WN2 [P63/mmc]
functional: PET-OMat-S (machine-learned potential)
volume of the conventional unit cell: 58.31 Å³
number of atoms in the cell: 6
volume per atom: 9.718 Å³

ZrIn [#123]
functional: DFT-r2SCAN
volume of the conventional unit cell (Z = 1): 43.88 Å³

Ta3MoW4 [#65]
functional: PET-MAD-S 1.6 (machine-learned potential)
volume of the conventional unit cell (16 atoms): 265.1 Å³

PS2 [#5]
functional: PET-OMat-S+D3(BJ) (machine-learned potential)
volume of the conventional unit cell: 530.2 Å³
number of formula units Z: 8

Bi2Se2S [P2/m]
functional: PET-OMat-S+D3(BJ) (machine-learned potential)
volume of the conventional unit cell (10 atoms): 274.6 Å³
volume per atom: 27.46 Å³

TiTaNbN3 [#44]
functional: DFT (LDA)
volume of the conventional unit cell: 119.9 Å³
number of atoms in the cell: 12

wurtzite cadmium selenide [#186]
functional: PET-OMat-S+D3(BJ) (machine-learned potential)
volume of the conventional unit cell: 114.9 Å³
number of atoms in the cell: 4
volume per atom: 28.72 Å³

Ti3Ir2CoAl3 [#189]
functional: MACE-MPA-0 (machine-learned potential)
volume of the conventional unit cell: 132.8 Å³
number of formula units Z: 1

Rb2PdH6 [#225]
functional: DFT (LDA)
volume of the conventional unit cell (Z = 4): 562.6 Å³
volume per atom: 15.63 Å³

PbSiAs2 [R3m]
functional: PBE+D3(BJ)
volume of the conventional unit cell (hexagonal axes): 333.9 Å³
number of formula units Z: 3
volume per atom: 27.82 Å³

WOs [#62]
functional: DFT-PBE
volume of the conventional unit cell: 122.5 Å³
number of formula units Z: 4

Ca4Cl3FAt4 [#121]
functional: PET-MAD-S 1.6+D3(BJ) (machine-learned potential)
remark: doubtful: it relaxed to a cell whose proportions differ from the given one's by over 8%
volume of the conventional unit cell: 715.4 Å³
number of formula units Z: 2
volume per atom: 29.81 Å³

Nd4MgIr [F-43m]
functional: DFT-PBEsol
volume of the conventional unit cell: 2726 Å³
number of formula units Z: 16

NiPdSi2 [#4]
functional: DFT-PBEsol
volume of the conventional unit cell: 101.0 Å³
number of atoms in the cell: 8

ZrTi2C [Cmmm]
functional: DFT-r2SCAN
volume of the conventional unit cell: 127.5 Å³
number of formula units Z: 2
volume per atom: 15.94 Å³

Li6HgSi3Te2S8 [#5]
functional: DFT-r2SCAN
volume of the conventional unit cell (Z = 2): 870.8 Å³

ErLuAg2O4 [P-3m1]
functional: DFT-r2SCAN
volume of the conventional unit cell: 126.2 Å³
number of atoms in the cell: 8

ZrNb2 [Fmmm]
functional: DFT-PBE
volume of the conventional unit cell: 235.3 Å³
number of atoms in the cell: 12
volume per atom: 19.61 Å³

MnSn6 [#63]
functional: DFT-r2SCAN
volume of the conventional unit cell: 714.0 Å³
number of formula units Z: 4

hexagonal indium nitride
functional: DFT-PBE
volume of the conventional unit cell (4 atoms): 63.86 Å³

hexagonal CrH [P63/mmc]
functional: B3LYP
volume of the conventional unit cell (Z = 2): 35.84 Å³
volume per atom: 8.960 Å³

Ga2AlSb3 [#119]
functional: OFR2
volume of the conventional unit cell (Z = 2): 342.6 Å³

BaAg2Hg2S4 [#125]
functional: r2SCAN+rVV10
volume of the conventional unit cell (Z = 2): 496.3 Å³
volume per atom: 27.57 Å³

Pd3Cu2 [#166]
functional: DFT-PBEsol
volume of the conventional unit cell (hexagonal axes): 201.1 Å³
number of formula units Z: 3